Calculated properties

cubic TiFeRuSn in F-43m, No. 216 was studied in r2SCAN, where its vibrational entropy (50 K) equals 5.6 J/(mol K), its vibrational entropy (100 K) equals 28.0 J/(mol K), its vibrational entropy (200 K) equals 76.4 J/(mol K), its vibrational entropy (298 K) equals 111.6 J/(mol K), its vibrational entropy (600 K) equals 178.4 J/(mol K) and its vibrational entropy (1000 K) equals 228.4 J/(mol K).

SrNi2F8 in C2 was studied in r²SCAN+U, where its vibrational entropy (50 K) equals 20 J/(mol K), its vibrational entropy (100 K) equals 69 J/(mol K), its vibrational entropy (200 K) equals 170 J/(mol K), its vibrational entropy (298 K) equals 254 J/(mol K), its vibrational entropy (600 K) equals 426 J/(mol K) and its vibrational entropy (1000 K) equals 561 J/(mol K).

rhombohedral KLi6IrO6 in R-3m, No. 166 was studied in r2SCAN, where its vibrational entropy (50 K) equals 11 J/(mol K), its vibrational entropy (100 K) equals 42 J/(mol K), its vibrational entropy (200 K) equals 130 J/(mol K), its vibrational entropy (298 K) equals 217 J/(mol K), its vibrational entropy (600 K) equals 421 J/(mol K) and its vibrational entropy (1000 K) equals 589 J/(mol K).

K2PbCu(NO2)6 in Fmmm was studied in r2SCAN, where its vibrational entropy (50 K) equals 86 J/(mol K), its vibrational entropy (100 K) equals 229 J/(mol K), its vibrational entropy (200 K) equals 447 J/(mol K), its vibrational entropy (298 K) equals 596 J/(mol K), its vibrational entropy (600 K) equals 900 J/(mol K) and its vibrational entropy (1000 K) equals 1153 J/(mol K).

Within r²SCAN+rVV10, monoclinic C10H18MnN2O8 in P2_1/c, No. 14 is found to have a vibrational entropy (50 K) of 58 J/(mol K), a vibrational entropy (100 K) of 164 J/(mol K), a vibrational entropy (200 K) of 343 J/(mol K), a vibrational entropy (298 K) of 484 J/(mol K), a vibrational entropy (600 K) of 835 J/(mol K) and a vibrational entropy (1000 K) of 1182 J/(mol K).

monoclinic CdZn2O3 in Cc, No. 9 was studied in r2SCAN, where its vibrational entropy (50 K) equals 16.2 J/(mol K), its vibrational entropy (100 K) equals 47.4 J/(mol K), its vibrational entropy (200 K) equals 102.6 J/(mol K), its vibrational entropy (298 K) equals 147.6 J/(mol K), its vibrational entropy (600 K) equals 241.2 J/(mol K) and its vibrational entropy (1000 K) equals 315.0 J/(mol K).

monoclinic CrNbSe4S in P2_1/m, No. 11 was studied in r²SCAN+rVV10, where its vibrational entropy (50 K) equals 20.3 J/(mol K), its vibrational entropy (100 K) equals 69.3 J/(mol K), its vibrational entropy (200 K) equals 156.8 J/(mol K), its vibrational entropy (298 K) equals 219.1 J/(mol K), its vibrational entropy (600 K) equals 336.0 J/(mol K) and its vibrational entropy (1000 K) equals 424.2 J/(mol K).

monoclinic TlTbP2Se6 in P2_1, No. 4 was studied in r²SCAN+rVV10, where its vibrational entropy (50 K) equals 69 J/(mol K), its vibrational entropy (100 K) equals 164 J/(mol K), its vibrational entropy (200 K) equals 296 J/(mol K), its vibrational entropy (298 K) equals 384 J/(mol K), its vibrational entropy (600 K) equals 550 J/(mol K) and its vibrational entropy (1000 K) equals 676 J/(mol K).

orthorhombic CaAlB3O7 in Cmme, No. 67 was studied in r2SCAN, where its vibrational entropy (50 K) equals 4 J/(mol K), its vibrational entropy (100 K) equals 19 J/(mol K), its vibrational entropy (200 K) equals 68 J/(mol K), its vibrational entropy (298 K) equals 122 J/(mol K), its vibrational entropy (600 K) equals 268 J/(mol K) and its vibrational entropy (1000 K) equals 402 J/(mol K).

Within r2SCAN, Nb4VS8 in P63/mmc is found to have a vibrational entropy (50 K) of 13 J/(mol K), a vibrational entropy (100 K) of 62 J/(mol K), a vibrational entropy (200 K) of 187 J/(mol K), a vibrational entropy (298 K) of 290 J/(mol K), a vibrational entropy (600 K) of 499 J/(mol K) and a vibrational entropy (1000 K) of 662 J/(mol K).

Within r2SCAN, tetragonal GdVO4 (gadolinium orthovanadate) in I4_1/amd, No. 141 is found to have a vibrational entropy (50 K) of 8.4 J/(mol K), a vibrational entropy (100 K) of 32.4 J/(mol K), a vibrational entropy (200 K) of 82.8 J/(mol K), a vibrational entropy (298 K) of 123.0 J/(mol K), a vibrational entropy (600 K) of 211.2 J/(mol K) and a vibrational entropy (1000 K) of 283.2 J/(mol K).

Within r²SCAN+U, 2H-silver cobaltite (AgCoO2) is found to have a vibrational entropy (50 K) of 4.8 J/(mol K), a vibrational entropy (100 K) of 18.0 J/(mol K), a vibrational entropy (200 K) of 46.0 J/(mol K), a vibrational entropy (298 K) of 71.6 J/(mol K), a vibrational entropy (600 K) of 130.0 J/(mol K) and a vibrational entropy (1000 K) of 178.0 J/(mol K).

orthorhombic Ba2MgSbAs in Cmc2_1, No. 36 was studied in r²SCAN+rVV10, where its vibrational entropy (50 K) equals 37.0 J/(mol K), its vibrational entropy (100 K) equals 92.5 J/(mol K), its vibrational entropy (200 K) equals 167.5 J/(mol K), its vibrational entropy (298 K) equals 214.5 J/(mol K), its vibrational entropy (600 K) equals 300.5 J/(mol K) and its vibrational entropy (1000 K) equals 363.5 J/(mol K).

Within r²SCAN+U, monoclinic CeB4O6(OH)2Cl in Cc, No. 9 is found to have a vibrational entropy (50 K) of 13 J/(mol K), a vibrational entropy (100 K) of 51 J/(mol K), a vibrational entropy (200 K) of 131 J/(mol K), a vibrational entropy (298 K) of 206 J/(mol K), a vibrational entropy (600 K) of 390 J/(mol K) and a vibrational entropy (1000 K) of 562 J/(mol K).

Within r²SCAN+rVV10, orthorhombic SrLaAgS3 in Pnma, No. 62 is found to have a vibrational entropy (50 K) of 28.2 J/(mol K), a vibrational entropy (100 K) of 79.2 J/(mol K), a vibrational entropy (200 K) of 160.2 J/(mol K), a vibrational entropy (298 K) of 215.4 J/(mol K), a vibrational entropy (600 K) of 316.8 J/(mol K) and a vibrational entropy (1000 K) of 392.4 J/(mol K).

Within r²SCAN+rVV10, monoclinic PdSiSeS2 in C2/m, No. 12 is found to have a vibrational entropy (50 K) of 15.0 J/(mol K), a vibrational entropy (100 K) of 44.5 J/(mol K), a vibrational entropy (200 K) of 97.5 J/(mol K), a vibrational entropy (298 K) of 138.0 J/(mol K), a vibrational entropy (600 K) of 218.5 J/(mol K) and a vibrational entropy (1000 K) of 281.0 J/(mol K).

Within r²SCAN+U, NiPdO3 in R-3 is found to have a vibrational entropy (50 K) of 3.0 J/(mol K), a vibrational entropy (100 K) of 15.0 J/(mol K), a vibrational entropy (200 K) of 48.5 J/(mol K), a vibrational entropy (298 K) of 81.0 J/(mol K), a vibrational entropy (600 K) of 154.5 J/(mol K) and a vibrational entropy (1000 K) of 215.0 J/(mol K).

YAsP4 in P21/m was studied in r2SCAN, where its vibrational entropy (50 K) equals 11.4 J/(mol K), its vibrational entropy (100 K) equals 43.8 J/(mol K), its vibrational entropy (200 K) equals 106.2 J/(mol K), its vibrational entropy (298 K) equals 154.2 J/(mol K), its vibrational entropy (600 K) equals 250.8 J/(mol K) and its vibrational entropy (1000 K) equals 325.8 J/(mol K).

Within r²SCAN+rVV10, monoclinic Mg3Se2S in Cc, No. 9 is found to have a vibrational entropy (50 K) of 19.8 J/(mol K), a vibrational entropy (100 K) of 57.6 J/(mol K), a vibrational entropy (200 K) of 127.2 J/(mol K), a vibrational entropy (298 K) of 178.2 J/(mol K), a vibrational entropy (600 K) of 277.2 J/(mol K) and a vibrational entropy (1000 K) of 352.2 J/(mol K).

tetragonal Li2TeO4 (lithium tellurate) in P4_122, No. 91 was studied in r2SCAN, where its vibrational entropy (50 K) equals 5.6 J/(mol K), its vibrational entropy (100 K) equals 21.7 J/(mol K), its vibrational entropy (200 K) equals 67.2 J/(mol K), its vibrational entropy (298 K) equals 111.3 J/(mol K), its vibrational entropy (600 K) equals 212.8 J/(mol K) and its vibrational entropy (1000 K) equals 296.8 J/(mol K).

Within r²SCAN+rVV10, orthorhombic Cs2MnSe2 in Ibam, No. 72 is found to have a vibrational entropy (50 K) of 53.5 J/(mol K), a vibrational entropy (100 K) of 114.0 J/(mol K), a vibrational entropy (200 K) of 191.0 J/(mol K), a vibrational entropy (298 K) of 239.0 J/(mol K), a vibrational entropy (600 K) of 324.5 J/(mol K) and a vibrational entropy (1000 K) of 388.0 J/(mol K).

Within r2SCAN, Mg2SeS in P3m1 is found to have a vibrational entropy (50 K) of 11.6 J/(mol K), a vibrational entropy (100 K) of 35.6 J/(mol K), a vibrational entropy (200 K) of 80.8 J/(mol K), a vibrational entropy (298 K) of 114.8 J/(mol K), a vibrational entropy (600 K) of 180.8 J/(mol K) and a vibrational entropy (1000 K) of 230.8 J/(mol K).

monoclinic SrRuO3 (monostrontium ruthenate) in P2_1/m, No. 11 was studied in r2SCAN, where its vibrational entropy (50 K) equals 6.5 J/(mol K), its vibrational entropy (100 K) equals 25.5 J/(mol K), its vibrational entropy (200 K) equals 67.5 J/(mol K), its vibrational entropy (298 K) equals 103.0 J/(mol K), its vibrational entropy (600 K) equals 179.0 J/(mol K) and its vibrational entropy (1000 K) equals 240.0 J/(mol K).

tetragonal La2Hf2O5S2 in I4/mmm, No. 139 was studied in r2SCAN, where its vibrational entropy (50 K) equals 20 J/(mol K), its vibrational entropy (100 K) equals 74 J/(mol K), its vibrational entropy (200 K) equals 185 J/(mol K), its vibrational entropy (298 K) equals 270 J/(mol K), its vibrational entropy (600 K) equals 443 J/(mol K) and its vibrational entropy (1000 K) equals 579 J/(mol K).